- Lu5In3 (P63/mcm): r2SCAN resistivity times mean free path along worst axis 27.6 ×10⁻¹⁶ Ω m²
- ZnIrNiFe (#119): r2SCAN resistivity times mean free path along worst axis 21.8 ×10⁻¹⁶ Ω m², spin polarisation of current 56 %
- ZnLa₅ (#12): r2SCAN resistivity times mean free path along worst axis 24.6 ×10⁻¹⁶ Ω m²
- Pt₂Mg₄Sr (#136): r2SCAN resistivity times mean free path along worst axis 17.6 ×10⁻¹⁶ Ω m²
- In₈IrSr₂ (#123): r2SCAN resistivity times mean free path along worst axis 30.9 ×10⁻¹⁶ Ω m²
- Sc3IrAl3Ge2 (P-62m): r2SCAN resistivity times mean free path along worst axis 35.6 ×10⁻¹⁶ Ω m²
- Sc₅Sb₄Se (#71): r2SCAN resistivity times mean free path along worst axis 37.5 ×10⁻¹⁶ Ω m²
- Cu5AlSi2 (Pbam): r2SCAN resistivity times mean free path along worst axis 11.0 ×10⁻¹⁶ Ω m²
- SrPtIn4 (Pmma): r2SCAN resistivity times mean free path along worst axis 24.4 ×10⁻¹⁶ Ω m²
- SnPdSrGe₂ (#107): r2SCAN resistivity times mean free path along worst axis 20.3 ×10⁻¹⁶ Ω m²
- Al₃ZnY₄ (#123): r2SCAN resistivity times mean free path along worst axis 27.9 ×10⁻¹⁶ Ω m²
- ScTe2 (C2/m): r2SCAN+rVV10 resistivity times mean free path along worst axis 260 ×10⁻¹⁶ Ω m²
- PtCa₂As₂ (#12): r2SCAN resistivity times mean free path along worst axis 58.7 ×10⁻¹⁶ Ω m²
- ZnAuMg₂Sr (#107): r2SCAN resistivity times mean free path along worst axis 13.5 ×10⁻¹⁶ Ω m²
- Al₅GaAg₆ (#12): r2SCAN resistivity times mean free path along worst axis 14.4 ×10⁻¹⁶ Ω m²
- GaMn₃ (#99): r2SCAN resistivity times mean free path along worst axis 20.8 ×10⁻¹⁶ Ω m²
- Ge₂Se₃ (#166): r2SCAN+rVV10 resistivity times mean free path along worst axis 29.1 ×10⁻¹⁶ Ω m²
- Ag₃GeS₄ (#121): r2SCAN resistivity times mean free path along worst axis 30.5 ×10⁻¹⁶ Ω m²
- Zn₄AuPtLa₂ (#38): r2SCAN resistivity times mean free path along worst axis 22.5 ×10⁻¹⁶ Ω m²
- GaIn₃ (#123): r2SCAN resistivity times mean free path along worst axis 7.53 ×10⁻¹⁶ Ω m²
- Sn₂AlBa₂ (#12): r2SCAN resistivity times mean free path along worst axis 175 ×10⁻¹⁶ Ω m²
- BiIr₂Mg₈ (#8): r2SCAN resistivity times mean free path along worst axis 37.1 ×10⁻¹⁶ Ω m²
- Zr₃Te (#123): r2SCAN resistivity times mean free path along worst axis 17.4 ×10⁻¹⁶ Ω m²
- AlPbTeO₆ (#163): r2SCAN resistivity times mean free path along worst axis 33.9 ×10⁻¹⁶ Ω m²
- SnGa₂In (#123): r2SCAN resistivity times mean free path along worst axis 7.12 ×10⁻¹⁶ Ω m²
- Y2Co5B4 (Fmmm): r2SCAN resistivity times mean free path along worst axis 30.1 ×10⁻¹⁶ Ω m², spin polarisation of current 14 %
- SnIr₄Ca₂Ge₃ (#115): r2SCAN resistivity times mean free path along worst axis 50.6 ×10⁻¹⁶ Ω m²
- Ni4PdCu3 (P2/c): r2SCAN resistivity times mean free path along worst axis 10.7 ×10⁻¹⁶ Ω m², spin polarisation of current 79 %
- Cs2YPaSe4 (P2/m): r2SCAN+rVV10 resistivity times mean free path along worst axis 742 ×10⁻¹⁶ Ω m²
- In₅Zn₂La₅ (#12): r2SCAN resistivity times mean free path along worst axis 60.3 ×10⁻¹⁶ Ω m²